{"formula": "La3Ag4P4O2", "sg": "I4/mmm", "xc": "DFT-r2SCAN", "energy above the convex hull [meV per atom]": 48, "E_coh [eV/atom]": 4.70, "density of states at the Fermi energy [per eV per atom]": 0.20, "unrenormalized Sommerfeld coefficient γ0 [mJ/(mol K²)]": 6.1, "ρ_calc [g cm⁻³]": 6.69}
{"formula": "tetragonal AuBaNiP", "sg": "P4/nmm, tetragonal", "xc": "PBEsol+DMFT", "linear specific heat coefficient γ [mJ/(mol K²)]": 7.564}
{"formula": "ZnSb2O4", "sg": "P42/mbc", "xc": "DFT-r2SCAN", "lattice vibrational entropy at 50 K [J/(mol K)]": 20.3, "lattice vibrational entropy at 100 K [J/(mol K)]": 57.4, "lattice vibrational entropy at 200 K [J/(mol K)]": 123.2, "lattice vibrational entropy at 298 K [J/(mol K)]": 174.3, "lattice vibrational entropy at 600 K [J/(mol K)]": 282.8, "lattice vibrational entropy at 1000 K [J/(mol K)]": 368.2}
{"formula": "orthorhombic AuNb₄Ta₃", "sg": "Pmmm, orthorhombic", "xc": "DFT-r2SCAN", "energy above the convex hull [meV per atom]": 52, "E_coh [eV/atom]": 6.66, "density of states at the Fermi energy [per eV per atom]": 0.94, "unrenormalized Sommerfeld coefficient γ0 [mJ/(mol K²)]": 17.68, "ρ_calc [g cm⁻³]": 12.9, "formation enthalpy with spin-orbit coupling [eV/atom]": -0.046}
{"formula": "orthorhombic GaMg₂N₄P", "sg": "Pmn2₁, orthorhombic", "xc": "first-order quasi-harmonic phonons in HSE06 (with r²SCAN's k-mesh correction)", "average linear thermal expansion coefficient at 300 K (HSE06) [10⁻⁶/K]": 4.3, "mean αL (HSE06, 300–1000 K) [10⁻⁶/K]": 6.1, "Grüneisen γ (300 K, HSE06)": 0.90, "(∂P/∂T)_V at 300 K (HSE06) [MPa/K]": 2.15, "B_Reuss at 300 K from HSE06 [GPa]": 167.5, "isobaric molar heat capacity at 300 K using the HSE06 hybrid functional [J/(mol K)]": 128.0}
{"formula": "Ba4Au3Ge20", "sg": "Pm-3n", "case": "element: Ba", "xc": "a learned potential, harmonic, at constant volume, without any electrons' part, on a structure that the potential relaxed and DFT didn't", "harmonic phonon heat capacity at 298 K calculated with a machine-learned potential [J/(mol K)]": 640}
{"formula": "monoclinic LaMg₄Sc", "sg": "Cm, monoclinic", "xc": "DFT-r2SCAN", "energy above the convex hull [meV per atom]": 105, "E_coh [eV/atom]": 2.48, "density of states at the Fermi energy [per eV per atom]": 0.67, "unrenormalized Sommerfeld coefficient γ0 [mJ/(mol K²)]": 9.54, "ρ_calc [g cm⁻³]": 3.00}
{"formula": "orthorhombic In₂NiSc₅", "sg": "Pbam, orthorhombic", "xc": "DFT-r2SCAN", "energy above the convex hull [meV per atom]": 75, "E_coh [eV/atom]": 4.10, "density of states at the Fermi energy [per eV per atom]": 0.71, "unrenormalized Sommerfeld coefficient γ0 [mJ/(mol K²)]": 13.36, "ρ_calc [g cm⁻³]": 4.96}
{"formula": "monoclinic tellurium disulfide (TeS2)", "sg": "C2, monoclinic", "xc": "r²SCAN+rVV10", "heat capacity at constant volume (50 K) [J/(mol K)]": 27.0, "heat capacity at constant volume (100 K) [J/(mol K)]": 45.9, "heat capacity at constant volume (200 K) [J/(mol K)]": 63.0, "heat capacity at constant volume (298 K) [J/(mol K)]": 68.7, "heat capacity at constant volume (600 K) [J/(mol K)]": 73.2, "heat capacity at constant volume (1000 K) [J/(mol K)]": 74.1}
{"formula": "BaNd2ZnO5", "sg": "I4/mcm", "xc": "DFT-r2SCAN", "lattice vibrational entropy at 50 K [J/(mol K)]": 18.9, "lattice vibrational entropy at 100 K [J/(mol K)]": 69.3, "lattice vibrational entropy at 200 K [J/(mol K)]": 163.8, "lattice vibrational entropy at 298 K [J/(mol K)]": 235.8, "lattice vibrational entropy at 600 K [J/(mol K)]": 378.9, "lattice vibrational entropy at 1000 K [J/(mol K)]": 490.5}
{"formula": "CsNpSe3", "sg": "Pm-3m", "xc": "r²SCAN+rVV10", "energy above the convex hull [meV per atom]": 81, "E_coh [eV/atom]": 4.17, "density of states at the Fermi energy [per eV per atom]": 0.27, "unrenormalized Sommerfeld coefficient γ0 [mJ/(mol K²)]": 3.15, "ρ_calc [g cm⁻³]": 6.13}
{"formula": "Y2Co5Zn5", "sg": "Pmmm", "xc": "DFT-r2SCAN", "energy above the convex hull [meV per atom]": 74, "E_coh [eV/atom]": 3.44, "density of states at the Fermi energy [per eV per atom]": 0.51, "unrenormalized Sommerfeld coefficient γ0 [mJ/(mol K²)]": 14.5, "ρ_calc [g cm⁻³]": 7.37}
{"formula": "orthorhombic As₂Ca₂Ni", "sg": "Cmc2₁, orthorhombic", "xc": "DFT-r2SCAN", "energy above the convex hull [meV per atom]": 90, "E_coh [eV/atom]": 3.89, "density of states at the Fermi energy [per eV per atom]": 0.46, "unrenormalized Sommerfeld coefficient γ0 [mJ/(mol K²)]": 5.35, "ρ_calc [g cm⁻³]": 4.25}
{"formula": "monoclinic Al₃GaSr₃", "sg": "C2/m, monoclinic", "xc": "DFT-r2SCAN", "energy above the convex hull [meV per atom]": 53, "E_coh [eV/atom]": 3.02, "density of states at the Fermi energy [per eV per atom]": 0.41, "unrenormalized Sommerfeld coefficient γ0 [mJ/(mol K²)]": 6.72, "ρ_calc [g cm⁻³]": 3.34}
{"formula": "tetragonal F₉Li₅Mg₂O₂Sr₂", "sg": "P4mm, tetragonal", "xc": "r²SCAN, harmonic", "r2SCAN vibrational entropy at 298 K [J/(mol K)]": 402, "highest Γ-point phonon frequency without LO-TO splitting (r2SCAN) [cm-1]": 682, "lowest zone-centre optical mode frequency calculated with r2SCAN (negative if imaginary) [cm-1]": 23, "DFT-r2SCAN zero point energy [meV per atom]": 57.0, "maximum phonon energy ħω_max (r²SCAN) [cm-1]": 741, "softest cell-doubling zone-boundary phonon in r2SCAN (imaginary frequencies given as negative) [cm-1]": 12}
{"formula": "monoclinic O₁₁Sr₄Zr₄", "sg": "Pm, monoclinic", "xc": "DFT-r2SCAN", "heat capacity at constant volume (50 K) [J/(mol K)]": 80, "heat capacity at constant volume (100 K) [J/(mol K)]": 200, "heat capacity at constant volume (200 K) [J/(mol K)]": 334, "heat capacity at constant volume (298 K) [J/(mol K)]": 395, "heat capacity at constant volume (600 K) [J/(mol K)]": 450, "heat capacity at constant volume (1000 K) [J/(mol K)]": 466}